Simulation summary

Formula; Symmetry; Method; Remark; Result
TaSn2S3Te2Se; Cm; r2SCAN+D3(BJ); -; "conventional cell volume 476.7 Å³; number of formula units Z 2; volume per atom 26.48 Å³"
Ge5Si3; Pm; PET-MAD-S 1.6 (machine-learned potential); -; unit-cell volume (8 atoms) 174.0 Å³
rhombohedral Sb; R-3m; SCAN; -; "volume of the conventional unit cell (hexagonal axes) 179.8 Å³; number of atoms in the cell 6"
Mg4Pd2Ag3; P-3m1; r2SCAN+D3(BJ)-ATM; -; "conventional cell volume 150.2 Å³; number of atoms in the cell 9"
KYO2; R-3m; GGA-PBEsol; -; "unit cell volume (hexagonal axes, 12 atoms) 188.9 Å³; volume per atom 15.74 Å³"
wurtzite InN; P63mc; r²SCAN; -; unit cell volume (4 atoms) 62.56 Å³
SrSnO2; P21/m; rev-vdW-DF2; -; "volume of the unit cell 149.7 Å³; number of atoms in the cell 8"
Na3TbCl6; R-3; r²SCAN; -; cell volume (hexagonal axes, 30 atoms) 807.6 Å³
TiO2(B); -; PET-OMat-S (machine-learned potential); -; "volume of the conventional unit cell (24 atoms) 293.5 Å³; volume per atom 12.23 Å³"
ZrScCu2Si2; P21/m; r²SCAN; -; "volume of the unit cell 186.0 Å³; number of formula units Z 2"
HfS3; P21/m; LDA; -; cell volume V (8 atoms) 152.4 Å³
In5P2As3; R3m; MACE-MPA-0+D3(BJ) (machine-learned potential); -; "unit-cell volume (hexagonal axes) 826.8 Å³; number of formula units Z 3; volume per atom 27.56 Å³"
CoCr2O4; F-43m; r²SCAN; -; "volume of the conventional unit cell 579.8 Å³; number of formula units Z 8"
NaCaVF5; Cc; r2SCAN+U; -; "unit cell volume 432.0 Å³; number of atoms in the cell 32"
Cu2ZrSeS2; C2/m; r²SCAN; -; "unit-cell volume 483.8 Å³; number of atoms in the cell 24"
Ni7Au2; P-62m; MACE-MPA-0 (machine-learned potential); -; cell volume V (9 atoms) 115.1 Å³
Zr4FeAl; P4/mcc; r²SCAN; -; unit cell volume (Z = 2) 241.7 Å³
Pb4SnSeTe4; R3m; PET-OMAD-S (machine-learned potential); -; "volume of the unit cell (hexagonal axes) 957.5 Å³; number of formula units Z 3; volume per atom 31.92 Å³"
PuGe2; P6/mmm; HISS; not the ground state; unit cell volume (3 atoms) 66.71 Å³
PdAg3Au3In5; P3m1; PET-OMat-S (machine-learned potential); -; "volume of the conventional unit cell (Z = 1) 271.0 Å³; volume per atom 22.59 Å³"
Ta2V2CN3; Fmm2; GGA-PBE; -; "unit cell volume 321.0 Å³; number of atoms in the cell 32"
Al3Y3AgCuHg; P-6; GGA-PBEsol; -; "cell volume V 182.6 Å³; number of atoms in the cell 9"
GaAlBSb3; C2221; GGA-PBE; -; "unit cell volume (Z = 4) 612.5 Å³; volume per atom 25.52 Å³"
FeCu2Sn4; I4/mmm; HSE03; -; conventional cell volume (14 atoms) 264.5 Å³
AlTaO4; Cmmm; r²SCAN; -; "volume of the unit cell 123.8 Å³; number of atoms in the cell 12; volume per atom 10.32 Å³"
Li2Hg; P6/mmm; r²SCAN; -; "volume of the conventional unit cell (3 atoms) 51.33 Å³; volume per atom 17.11 Å³"
SrScRu2Ge2; P4mm; LAK; -; "volume of the unit cell 130.2 Å³; number of formula units Z 1"
Ba2AgSbO6; I4/m; TM; -; unit cell volume (20 atoms) 290.3 Å³
InAl4P5; I-4m2; r²SCAN; -; "unit cell volume 430.0 Å³; number of formula units Z 2"
G-phase Ta6Fe16Si7; Fm-3m; r²SCAN; -; unit-cell volume (Z = 4) 1453 Å³
MgZn2S3; Pmn21; PET-MAD-S 1.6 (machine-learned potential); -; "cell volume V 246.8 Å³; number of atoms in the cell 12; volume per atom 20.57 Å³"
Sc4Ti3O12; R-3; SevenNet-0+D3(BJ) (machine-learned potential); -; "volume of the unit cell (hexagonal axes) 611.3 Å³; number of formula units Z 3; volume per atom 10.72 Å³"